Within r²SCAN, RbHg$_2$ZnF$_8$ in #2 is found to have a cell volume (12 atoms) of 194.8 Å³ and a volume per atom of 16.23 Å³.
Within PET-OMat-S (machine-learned potential), VCo$_5$Ga$_6$ in #71 is found to have a cell volume V (24 atoms) of 298.5 Å³ and a volume per atom of 12.44 Å³.
CaRuPF in #129 was studied in r²SCAN, where its conventional cell volume (Z = 2) equals 126.4 Å³.
CdMg$_2$S$_3$ in #119 was studied in rev-vdW-DF2, where its unit cell volume (12 atoms) equals 291.1 Å³ and its volume per atom equals 24.26 Å³.